According to GGA-PBEsol, Mn2CaBaO5 (P4/mmm) (remark: not the ground state) has a magnetic moment per formula unit of 7.74 μB. According to r²SCAN+rVV10, Sn<sub>16</sub>In<sub>31</sub>MoS<sub>16</sub> (P2) (remark: the magnetic order is undecided) has a net magnetic moment of 0.00 μB/formula unit. At the r²SCAN level, V<sub>6</sub>Sr<sub>8</sub>O<sub>19</sub> (Amm2) (remark: the magnetic order is undecided) shows a M<sub>tot</sub> per f.u. of 0.12 Bohr magnetons. At the HSE06 level, HoRu2Ge2 (I4/mmm) (remark: other calculations of this phase find no net moment) shows a net moment per formula unit of 4.09 μB. At the r²SCAN level, Cu<sub>6</sub>AgO<sub>8</sub> (Fm-3m) (remark: the magnetic order is undecided) shows a total magnetic moment of 0.16 μB per formula unit. At the GGA-PBE level, ZnPd<sub>2</sub>H<sub>2</sub> (I4/mmm) shows a total magnetic moment of 0.00 μB per formula unit. According to GGA-PBEsol, CoFe<sub>3</sub>Li<sub>4</sub>O<sub>8</sub> (R-3m) (remark: doubtful; other calculations of this phase find no net moment) has a magnetic moment of 13.84 μB per formula unit. According to r²SCAN, ZrGa2 (Imma) has a net magnetic moment of 0.00 μB per formula unit. At the GGA-PBEsol level, Ni<sub>4</sub>Co<sub>3</sub>Fe<sub>3</sub> (P3m1) (remark: another spin order may be lower) shows a magnetic moment per formula unit of 14.32 μB. According to r²SCAN, AlSn<sub>5</sub>Co<sub>6</sub> (Cmmm) (remark: another spin order may be lower) has a net magnetic moment of 5.28 μB per formula unit. At the r²SCAN level, CsGeSi4B (Ama2) shows a net moment per formula unit of 0.00 μB. According to r²SCAN+U, Ni3GeO6 (R3) has a total magnetic moment per formula unit of 4.0 μB.